Calculated properties

Within r²SCAN+U, La5V2O12 (space group C2) (at 300 K) is found to have a lattice thermal conductivity (a) of 2.6 W/(m K), a lattice thermal conductivity (b) of 2.3 W/(m K) and a lattice thermal conductivity (c) of 1.9 W/(m K).
BaLa<sub>2</sub>Cr<sub>2</sub>O<sub>7</sub> (space group #139) (absolute temperature 600 K) was studied in r²SCAN+U, where its lattice thermal conductivity equals 3.5 W/(m K), its isotopically pure lattice thermal conductivity equals 3.5 W/(m K), its lattice thermal conductivity in 100 nm grains equals 2.6 W/(m K), its lattice thermal diffusivity equals 1.2 mm²/s, its isochoric heat capacity equals 2.98 MJ/(m³ K) and its heat capacity weighted anharmonic linewidth percent of frequency equals 4.8.
Within r²SCAN, terbium metaborate (space group #60) (absolute temperature 600 K) is found to have a lattice thermal conductivity (a) of 2.1 W/(m K), a lattice thermal conductivity (b) of 2.4 W/(m K) and a lattice thermal conductivity (c) of 6.0 W/(m K).
Within r²SCAN+rVV10, wurtz-stannite AgCd<sub>2</sub>GaSe<sub>4</sub> (absolute temperature 300 K) is found to have a lattice thermal conductivity of 1.2 W/(m K), an isotopically pure lattice thermal conductivity of 1.2 W/(m K), a lattice thermal conductivity in 100 nm grains of 0.80 W/(m K), a lattice thermal diffusivity of 0.81 mm²/s, an isochoric heat capacity of 1.50 MJ/(m³ K) and a heat capacity weighted anharmonic linewidth percent of frequency of 3.9.
Within r²SCAN+rVV10, Ba<sub>2</sub>OTe (space group #129) (absolute temperature 600 K) is found to have a lattice thermal conductivity of 1.4 W/(m K), an isotopically pure lattice thermal conductivity of 1.4 W/(m K), a lattice thermal conductivity in 100 nm grains of 1.3 W/(m K), a lattice thermal diffusivity of 1.1 mm²/s, an isochoric heat capacity of 1.29 MJ/(m³ K) and a heat capacity weighted anharmonic linewidth percent of frequency of 6.7.
MgZnNiTi<sub>3</sub>O<sub>9</sub> (space group #143) (absolute temperature 600 K) was studied in r²SCAN+U, where its lattice thermal conductivity equals 3.3 W/(m K), its isotopically pure lattice thermal conductivity equals 3.3 W/(m K), its lattice thermal conductivity in 100 nm grains equals 2.8 W/(m K), its lattice thermal diffusivity equals 0.88 mm²/s, its isochoric heat capacity equals 3.73 MJ/(m³ K) and its heat capacity weighted anharmonic linewidth percent of frequency equals 5.5.
Ca<sub>3</sub>VN<sub>3</sub> (space group #63) (absolute temperature 300 K) was studied in r²SCAN, where its lattice thermal conductivity equals 8.2 W/(m K), its isotopically pure lattice thermal conductivity equals 8.3 W/(m K), its lattice thermal conductivity in 100 nm grains equals 5.1 W/(m K), its lattice thermal diffusivity equals 3.9 mm²/s, its isochoric heat capacity equals 2.11 MJ/(m³ K) and its heat capacity weighted anharmonic linewidth percent of frequency equals 1.5.
ThAgPO (space group P4/nmm) (at 600 K) was studied in r²SCAN (remark: These force constants put the top of the spectrum at 499 cm⁻¹, where frozen waves give 563, so the fit is doubtful), where its lattice thermal conductivity equals 2.7 W/(m K), its isotopically pure lattice thermal conductivity equals 2.7 W/(m K), its lattice thermal conductivity in 100 nm grains equals 2.3 W/(m K), its lattice thermal diffusivity equals 1.2 mm²/s, its isochoric heat capacity equals 2.31 MJ/(m³ K) and its heat capacity weighted anharmonic linewidth percent of frequency equals 5.3.